First-principles data

With r2SCAN, we obtain for Ca8AlSn2 in Immm an electric field gradient (EFG) Vzz at aluminum nuclei of -1.10 ×10²¹ V/m², an aluminum electric field gradient (EFG) asymmetry parameter of 0.30, an absolute value of eQV_zz/h at the aluminum nucleus of 3.88 MHz, a maximum aluminum nuclear quadrupole resonance (NQR) frequency of 1.15 MHz, an electric field gradient (EFG) Vzz at tin nuclei of -7.28 ×10²¹ V/m² and a tin electric field gradient (EFG) asymmetry parameter of 0.10. With r2SCAN, we obtain for Sm2UN4 in Pbam an electric field gradient (EFG) Vzz at uranium nuclei of -52.3 ×10²¹ V/m² and a uranium electric field gradient (EFG) asymmetry parameter of 0.68. Calculations on Cu2CdGeSe2S2 in Fmm2, orthorhombic with r2SCAN yield an electric field gradient (EFG) Vzz at germanium nuclei of 0.73 ×10²¹ V/m², a germanium electric field gradient (EFG) asymmetry parameter of 0.49, an absolute value of eQV_zz/h at the germanium nucleus of 3.45 MHz, a maximum germanium nuclear quadrupole resonance (NQR) frequency of 0.564 MHz, an electric field gradient (EFG) Vzz at selenium nuclei of 28.3 ×10²¹ V/m² and a selenium electric field gradient (EFG) asymmetry parameter of 0.40. With r2SCAN, we obtain for lithium oxide (Li2O) in P4_2/mnm, tetragonal an electric field gradient (EFG) Vzz at lithium nuclei of 0.51 ×10²¹ V/m², a lithium electric field gradient (EFG) asymmetry parameter of 0.23, an absolute value of eQV_zz/h at the lithium nucleus of 0.494 MHz, a maximum lithium nuclear quadrupole resonance (NQR) frequency of 0.249 MHz, an electric field gradient (EFG) Vzz at oxygen nuclei of -2.50 ×10²¹ V/m² and an oxygen electric field gradient (EFG) asymmetry parameter of 0.30.